DFT results

With HSE, we obtain for zinc-blende AlAs (F-43m) (-0.75% biaxial strain in the (110) plane) a calculated energy band gap of 2.01 eV. Experiment gives unstrained AlAs (F-43m) a band gap of 2.16 eV (298 K).
Calculations on Zn2PdK2Cl8 (C2/m) with GGA-PBEsol (remark: without LO-TO splitting) yield a highest optical phonon frequency at Γ of 375 cm^-1.